Computed values

PET-OMat-S (machine-learned potential) gives Cs2MoF5 (P4/mmm) (-1.5% biaxial strain in the (001) plane) (remark: not the ground state) a lowest zone-center optical phonon frequency (negative if imaginary) of 40.75 cm-1. DFT (PBEsol) gives α-GeTe (R3m) (+0.5% uniaxial strain along [1-100]) a lowest zone-center optical phonon frequency (negative if imaginary) of 69.96 cm-1.